Simulation summary

Calculations on tetragonal ZnInGaTe₄ (space group I-4) with r2SCAN meta-GGA yield a cell volume V (14 atoms) of 453.6 Å³ and a volume per atom of 32.40 Å³.
Calculations on CuIrNi2Al4 (space group Pmm2) with DFT (PBEsol) yield a cell volume V of 99.79 Å³, a number of atoms in the cell of 8 and a volume per atom of 12.47 Å³.